BC (Fm-3m) was studied in r2SCAN meta-GGA, where its unit cell volume equals 46.40 Å³ and its number of formula units Z equals 4. In2GaAlP4 (P3m1) was studied in DFT (PBE), where its unit-cell volume (8 atoms) equals 188.5 Å³ and its volume per atom equals 23.57 Å³. CuFeV2O7 (C2) was studied in DFT (PBEsol), where its cell volume (Z = 2) equals 257.3 Å³ and its volume per atom equals 11.70 Å³. the tungsten ruthenium palladium silicide W₂RuPd₂Si₄ (P3m1) was studied in r²SCAN+rVV10, where its cell volume (Z = 1) equals 146.5 Å³. lead zirconate titanate 50/50 (P4mm) was studied in DFT-LDA, where its unit-cell volume (10 atoms) equals 129.6 Å³. Within BEEF-vdW, Hf₅MoC₄N₂ (C2/m) is found to have a volume of the conventional unit cell (Z = 2) of 286.2 Å³ and a volume per atom of 11.92 Å³. Within r²SCAN+rVV10, the lanthanum iridium bromide La₄Ir₂Br (R-3m) is found to have a volume of the unit cell (hexagonal axes, 21 atoms) of 663.4 Å³. the zinc tantalum nitride ZnTa₂N₄ (Fd-3m) was studied in HISS, where its unit cell volume equals 658.7 Å³ and its number of atoms in the cell equals 56. BaMn2Sb2 (I4/mmm) was studied in r²SCAN+rVV10, where its conventional cell volume equals 276.6 Å³ and its number of atoms in the cell equals 10. Within r²SCAN+rVV10, Ba2AuP7 (P21/m) is found to have a unit cell volume of 503.4 Å³, a number of atoms in the cell of 20 and a volume per atom of 25.17 Å³. Within r2SCAN meta-GGA, WV₂SiC₄ (P3m1) is found to have a cell volume V (8 atoms) of 91.34 Å³. Within r2SCAN meta-GGA, Cd₅(BO₃)₃F (Cm) is found to have a cell volume (Z = 2) of 432.4 Å³.